Simulation summary

r2SCAN+rVV10 predicts that PaK2I2Br4 (No. 12) has an energy offset ΔE to the next same-spin valence band of 1.95 eV and a splitting between the highest spin-up and highest spin-down valence states of 1.96 eV. r2SCAN+U gives KCo2F6 (C2/m) a hull distance of 49 meV per atom and a D_calc of 3.28 g/cm^3. r2SCAN+D3(BJ) gives SiH3Br (Cmc21) (at 1 GPa) a lowest Γ-point phonon frequency excluding acoustic modes (imaginary reported as negative) of 46.37 cm-1. WC gives Sr3Hf3Sb2P4 (P-1) a cell volume per atom of 24.1 Å3/atom. r²SCAN predicts that AlZn2Ru (No. 71) has a Re εr at 633 nm wavelength of 8.3 and an imaginary part of the relative permittivity at 633 nm of 18. r²SCAN gives GaCrMn2 (No. 225) a site-resolved magnetic moment (Mn) of 3.75 μB and a site-resolved magnetic moment (Cr) of -3.21 μB. GGA-PBEsol predicts that TlYSSe (No. 187) (-1.2% uniaxial strain along [0001]) has a cell volume per atom of 26.2 Å3/atom. r²SCAN predicts that MoWTaNb (No. 47) has a lowest Γ-point phonon frequency excluding acoustic modes (imaginary reported as negative) of 153.0 cm-1, a λep of 0.278 and an electronic mean free path at T = 300 K of 15.12 nm. HSE gives V2MnCl6 (No. 12) a size of the largest magnetic moment inside any manganese atomic sphere of 4.49 μB and a size of the largest magnetic moment inside any vanadium atomic sphere of 2.49 μB. r²SCAN predicts that Pd4Sr5 (No. 12) has an enthalpy of formation of -0.55 eV per atom. HSE06 + spin-orbit coupling gives holes in CaBa2B6O12 (No. 148) a maximum PF/τ at 300 K of 17 ×10¹⁰ W/(m K² s), a maximum PF/τ at 600 K of 18 ×10¹⁰ W/(m K² s) and a maximum PF/τ at 900 K of 18 ×10¹⁰ W/(m K² s). r2SCAN+U gives Ru2FeO6 (No. 136) a cell volume per atom of 10.5 Å3/atom. r2SCAN+rVV10 predicts that Sn2InSbSe5 (No. 36) has a cell volume per atom of 27.4 Å3/atom. r2SCAN+rVV10 gives ScZnBa2Se5 (No. 36) a mean Bader basin volume V_Bader of Ba of 26.2 Å3, a mean Bader basin volume V_Bader of Zn of 14.4 Å3, a mean Bader basin volume V_Bader of Sc of 11.1 Å3 and a mean Bader basin volume V_Bader of Se of 33.9 Å3. r2SCAN+rVV10 shifted to the HSE06 gap predicts that CuNaBr4 (No. 14) has a refractive index in the long-wavelength limit of 2.70, an electronic contribution to the dielectric constant of 7.30, a refractive index at 589 nm of 2.40, a long-wavelength birefringence of 0.743, a Δn(589 nm) of 0.859 and an energy at which direct absorption first reaches 1 per micrometre of 1.16 eV. r²SCAN predicts that rutile nickel dioxide has an enthalpy of formation of -0.76 eV per atom. r2SCAN+rVV10 gives In3Y2LaTe6 (No. 12) (at 300 K) an ω at 50% κph accumulation of 29 cm-1 and an ω at 90% κph accumulation of 73 cm-1. r²SCAN gives Au2Mg3 (R-3m) (on the lattice of Au2Ag3) a mean density of states in a window of roughly ±0.2 eV centred on EF of 0.302 states/eV per atom. r2SCAN+U predicts that a neutral W vacancy defect in double perovskite barium manganese tungstate (No. 225) (W-rich) has a formation energy E_f of 7.40 eV. r2SCAN+U gives La2CuFeO6 (C2/m) a hull distance of 0.0 meV per atom and a D_calc of 6.94 g/cm^3. r2SCAN+rVV10 gives CsCl-type CsBr (Pm-3m) a ratio of bulk to shear moduli (K/G) of 1.62, a longitudinal elastic wave velocity (vl) of 2.69 km/s, a shear wave velocity of 1.56 km/s, a mean acoustic wave velocity of 1.73 km/s, a Debye temperature (ΘD) of 153 K and a lower limit of lattice thermal conductivity of 0.28 W/(m K). As measured, it has a longitudinal speed of sound of 2.464 km/s (CsCl structure, polycrystal, derived from elastic constants and density, VRH average), a transverse speed of sound of 1.393 km/s (CsCl structure, polycrystal, derived from elastic constants and density, VRH average) and a Debye temperature of 136 K (from elastic constants). HSE predicts that Na2HfO6H6 (No. 148) has an electronic contribution to the dielectric constant of 2.50, a RI of 1.58, a birefringence Δn of 0.022, a reflectance in the transparent region below the gap of 0.051 and an electronic polarizability of 11.3 Å³ per formula unit. HSE predicts that the (101) surface plane of AlGaAg2Te4 (No. 82) (Ag-terminated, with Te, Ag, Te and Ga beneath, from the bulk band edges) has a surface ionization potential of 5.37 eV. r²SCAN gives Al2NiV (No. 123) a σ_abs/V for a small spherical nanoparticle in water at λ = 400–700 nm of 13 μm²/μm³ and a σ_abs/V for a small spherical nanoparticle in water at λ = 700–1350 nm of 4.9 μm²/μm³. r²SCAN gives Ca2AgAu4Si3 (P-4m2) a ρλ along the worst axis of 18.6 ×10⁻¹⁶ Ω m². r²SCAN predicts that LaPdGa (P-62m) has a color coordinate L* of 79, a color coordinate a* of -4, a CIE b* of 7 and a CIELAB chroma C* of 8. MACE-MPA-0 (machine-learned potential) gives CoCu5 (C2/m) a lowest Γ-point phonon frequency excluding acoustic modes (imaginary reported as negative) of 110.9 cm-1. MS0 predicts that a Ca substitutional on In in inverse perovskite InTi3N (1 in 8) (remark: doubtful: it includes the strain energy of another functional's geometry) has a ΔE_sub of 3.15 eV. r²SCAN gives SnRu2Sc (No. 123) an average QTAIM charge of Sc of 1.55 e, an average QTAIM charge of Ru of -0.95 e and an average QTAIM charge of Sn of 0.35 e. r2SCAN+rVV10 gives PrMg(111)/GaF3(0001) (remark: this method failed a lab check: work of separation) a work of interfacial separation of 3.39 J/m². r2SCAN+U+rVV10 shifted to the HSE06 gap predicts that MnK2Br5 (No. 107) has a calculated absorption onset relative to the band gap of 0.09 eV, an energy at which direct absorption first reaches 10 per micrometre of 1.28 eV, an absorption coefficient at 589 nm from direct transitions of 12 per μm and a photovoltaic efficiency limit of a 0.5 μm film from direct optical transitions of 29.4 %. r²SCAN predicts that SnZr2GeTe2 (No. 129) has a D_calc of 7.49 g/cm^3, a ΔE vs. competing phases of 27 meV per atom, a cohesive energy of 4.65 eV per atom and a density of states at the Fermi level of 0.20 per eV per atom.